{"formula": "Mg14ZnSb", "sg": "#38", "xc": "DFT-r2SCAN", "states at the Fermi level [per eV per atom]": 0.36}
{"formula": "Co4Ni", "sg": "#71", "xc": "DFT-r2SCAN", "states at the Fermi level [per eV per atom]": 0.86}
{"formula": "TaNb3Ru2", "sg": "Cmmm", "xc": "DFT-r2SCAN", "states at the Fermi level [per eV per atom]": 0.45}
{"formula": "La2Ni3PdGa2", "sg": "#156", "xc": "DFT-r2SCAN", "states at the Fermi level [per eV per atom]": 0.64}
{"formula": "Rh7Pt4Ga", "sg": "P-1", "xc": "DFT-r2SCAN", "states at the Fermi level [per eV per atom]": 1.22}
{"formula": "LaNi2P4", "sg": "#139", "xc": "DFT-r2SCAN", "states at the Fermi level [per eV per atom]": 0.24}
{"formula": "plutonium monosulfide", "sg": "#166", "xc": "DFT-r2SCAN", "states at the Fermi level [per eV per atom]": 0.45}
{"formula": "HfV4Mo", "sg": "#216", "xc": "DFT-r2SCAN", "states at the Fermi level [per eV per atom]": 1.67}
{"formula": "Sr4N2Br", "sg": "#166", "xc": "r²SCAN+rVV10", "states at the Fermi level [per eV per atom]": 0.13}
{"formula": "Ba6PtCuAu2", "sg": "#146", "xc": "DFT-r2SCAN", "states at the Fermi level [per eV per atom]": 0.63}
{"formula": "Ag2Au8Ge", "sg": "P4/mmm", "xc": "DFT-r2SCAN", "states at the Fermi level [per eV per atom]": 0.29}
{"formula": "Y6NiRh", "sg": "#26", "xc": "DFT-r2SCAN", "states at the Fermi level [per eV per atom]": 0.94}